DFT results

formula	space group	functional	remark	result
KBi(NO3)Cl3	P21/c	r2SCAN shifted to the HSE06 gap+SOC	-	direct optical absorption onset E_onset at 1 μm⁻¹ 4.17 eV; calculated excess of the optical onset over the energy gap 0.00 eV; direct optical absorption onset E_onset at 10 μm⁻¹ 4.41 eV; direct optical absorption coefficient α at λ = 589 nm 0.00 per μm; ideal solar cell efficiency for a 0.5 μm thick absorber with direct absorption only 0.0 %
VIr3 on an AlGaSb2(001) substrate	-	r2SCAN with HSE06 band edges	this method failed its lab check	φBn 0.72 eV; φBp 0.13 eV